DFT results

Crystal; Symmetry; Theory; Result
Ag16Hg8CoSn7Se8S24; Cm; r2SCAN+rVV10; unit cell volume (128 atoms) 3155 Å³
cubic AlF6K2Li; Fm-3m, No. 225; r2SCAN+rVV10; unit cell volume (Z = 4) 468.0 Å³
C49 Si2Zr; -; PBEsol; unit cell volume (12 atoms) 195.8 Å³
ordered Mg0.25Zn0.25Hg0.5Te; I-42m, No. 121; HSE06; unit cell volume (16 atoms) 532.1 Å³
Se3Ti2; R-3c, No. 167; PET-OMAD-S (machine-learned potential); "unit cell volume (hexagonal axes, Z = 6) 591.5 Å³; volume per atom 19.72 Å³"
B4Mo3Zr; Pmm2, No. 25; PET-OMat-S (machine-learned potential); unit cell volume (Z = 1) 88.88 Å³
CoIn8Tm2; P4/mmm, No. 123; PBEsol; "unit cell volume (11 atoms) 240.9 Å³; volume per atom 21.90 Å³"
SrWF6; R-3m; MACE-MPA-0 (machine-learned potential); unit cell volume (hexagonal axes, Z = 3) 349.5 Å³
Ni2GaGe2; P3m1; r2SCAN; unit cell volume (Z = 1) 70.05 Å³
Cl4HgK2; C2/m, No. 12; PET-OMAD-S (machine-learned potential); unit cell volume (14 atoms) 399.6 Å³
Nb2Si; P63/mmc; LDA; "unit cell volume 93.27 Å³; number of atoms in the cell 6"
MnNiO6U; P312, No. 149; r2SCAN+U; "unit cell volume 99.00 Å³; number of atoms in the cell 9; volume per atom 11.00 Å³"